Simulation summary

compound	space group	functional	remark	bulk over shear modulus	longitudinal sound speed [km/s]	transverse sound speed [km/s]	mean sound speed [km/s]	Debye temperature [K]	minimum lattice thermal conductivity [W/(m K)]
intermetallic La2Pd2Pb	P4/mbm, no. 127	r2SCAN	metallic, and in good metals electrons carry most of the heat	2.66	3.53	1.77	1.98	201	0.46